Calculated properties

intermetallic MnPd₃Pt₂ (space group Cmmm, orthorhombic) | DFT (r2SCAN) | shortest Mn–Pd distance 2.73 angstrom | nearest-neighbour spacing d(Pd–Pd) 2.75 angstrom | shortest Pd–Pt distance 2.75 angstrom
SrAsH (space group P2₁/m, monoclinic) | DFT (r2SCAN) | shortest As–H distance 1.54 angstrom | shortest Sr–H distance 2.73 angstrom
CrS2 (space group Fd-3m) | DFT (r2SCAN) | shortest Cr–S distance 2.36 angstrom
aluminum oxide (Al₂O₃) (space group R3̄, rhombohedral) | DFT (r2SCAN) | shortest Al–O distance 1.83 angstrom
intermetallic Ni₃ZnGa₂ (space group P4/mmm, tetragonal) | DFT (r2SCAN) | shortest Ni–Ga distance 2.45 angstrom | shortest Ni–Zn distance 2.51 angstrom
cesium rubidium cobalt bromide (CsRbCoBr₄) (space group P2₁/m, monoclinic) | r2SCAN+U+rVV10 | shortest Co–Br distance 2.40 angstrom | shortest Rb–Br distance 3.40 angstrom | shortest Cs–Br distance 3.60 angstrom
strontium tin phosphide (SrSn₂P₂) (space group P3̄m1, trigonal) | r2SCAN+rVV10 | shortest Sn–P distance 2.70 angstrom | shortest Sr–P distance 3.05 angstrom
PbFCl-type HoSF | DFT (r2SCAN) | shortest Ho–F distance 2.42 angstrom | shortest Ho–S distance 2.79 angstrom
Ca₂BN₂Cl (space group Pnma, orthorhombic) | DFT (r2SCAN) | shortest B–N distance 1.33 angstrom | shortest Ca–N distance 2.34 angstrom | shortest Ca–Cl distance 2.85 angstrom
BaPd3Sb (space group Imma) | DFT (r2SCAN) | shortest Pd–Sb distance 2.62 angstrom | shortest Ba–Pd distance 3.26 angstrom
La4Pt3 (space group R-3c) | DFT (r2SCAN) | shortest La–Pt distance 2.86 angstrom
AgPtInO4 (space group Imma) | DFT (r2SCAN) | shortest Pt–O distance 2.04 angstrom | shortest In–O distance 2.17 angstrom | shortest Ag–O distance 2.28 angstrom
intermetallic MoPt₆Cu (space group P4/mmm, tetragonal) | DFT (r2SCAN) | shortest Mo–Pt distance 2.73 angstrom | nearest-neighbour spacing d(Pt–Pt) 2.73 angstrom | shortest Pt–Cu distance 2.77 angstrom
MgAgAu2 (space group I-4m2) | DFT (r2SCAN) | shortest Ag–Au distance 2.88 angstrom | shortest Mg–Au distance 2.88 angstrom
sodium barium uranium oxide (Na₂BaU₂O₇) (space group I4/mmm, tetragonal) | r2SCAN+U | shortest U–O distance 2.01 angstrom | shortest Na–O distance 2.33 angstrom | shortest Ba–O distance 2.95 angstrom
NaCu₂H₃S₂O₁₀ (space group C2/m, monoclinic) | r2SCAN+U | shortest H–O distance 0.99 angstrom | shortest S–O distance 1.45 angstrom | shortest Cu–O distance 1.95 angstrom | shortest Na–O distance 2.58 angstrom
La3NiPd (space group C2/m) | DFT (r2SCAN) | nearest-neighbour spacing d(Ni–Ni) 2.67 angstrom | shortest La–Ni distance 2.75 angstrom | shortest La–Pd distance 2.98 angstrom
MnCr₂SbO₈ (space group Cmmm, orthorhombic) | r2SCAN+U | shortest Mn–O distance 1.90 angstrom | shortest Cr–O distance 1.91 angstrom | shortest Sb–O distance 1.95 angstrom
intermetallic HfTi₂Ru (space group P4/mmm, tetragonal) | DFT (r2SCAN) | shortest Ti–Ru distance 2.65 angstrom | shortest Hf–Ti distance 2.98 angstrom
francium potassium hydride (FrKH₂) (space group R3̄m, rhombohedral) | r2SCAN+rVV10 | shortest K–H distance 2.88 angstrom | shortest Fr–H distance 3.16 angstrom
Na4I3Br (space group P2/c) | r2SCAN+rVV10 | shortest Na–Br distance 3.03 angstrom | shortest Na–I distance 3.11 angstrom
La₂FeSbO₇ (space group Imma, orthorhombic) | r2SCAN+U | shortest Sb–O distance 1.99 angstrom | shortest Fe–O distance 2.04 angstrom | shortest La–O distance 2.28 angstrom
6H-Ba₃InRu₂O₉ | DFT (r2SCAN) | shortest Ru–O distance 1.94 angstrom | shortest In–O distance 2.14 angstrom | shortest Ba–O distance 2.88 angstrom
TlZn(SO4)Cl (space group P21/c) | DFT (r2SCAN) | shortest S–O distance 1.45 angstrom | shortest Zn–O distance 1.94 angstrom | shortest Zn–Cl distance 2.19 angstrom | shortest Tl–O distance 2.86 angstrom
intermetallic MgHfIn (space group P6₃/mmc, hexagonal) | DFT (r2SCAN) | shortest Mg–In distance 2.78 angstrom | nearest-neighbour spacing d(Hf–Hf) 3.15 angstrom
Ba3Ta4O12 (space group Im-3m) | DFT (r2SCAN) | shortest Ta–O distance 2.02 angstrom | shortest Ba–O distance 2.82 angstrom
γ-K₅YbMo₄O₁₆ | DFT (r2SCAN) | shortest Mo–O distance 1.73 angstrom | shortest Yb–O distance 2.20 angstrom | shortest K–O distance 2.59 angstrom
intermetallic La₁₃Ga₂ (space group P1̄, triclinic) | DFT (r2SCAN) | shortest La–Ga distance 3.10 angstrom | nearest-neighbour spacing d(La–La) 3.39 angstrom
intermetallic Ca₅Ag₄Al (space group P4/mmm, tetragonal) | DFT (r2SCAN) | shortest Ca–Ag distance 3.18 angstrom | shortest Ca–Al distance 3.22 angstrom
magnesium titanate (MgTiO₃) (space group I4/mcm, tetragonal) | DFT (r2SCAN) | shortest Ti–O distance 1.87 angstrom | shortest Mg–O distance 2.25 angstrom
Ru3PdAl4 (space group Pmmm) | DFT (r2SCAN) | shortest Ru–Al distance 2.53 angstrom | shortest Pd–Al distance 2.59 angstrom
intermetallic Y₄PtAu₃ (space group Pmm2, orthorhombic) | DFT (r2SCAN) | shortest Y–Pt distance 2.88 angstrom | shortest Y–Au distance 2.96 angstrom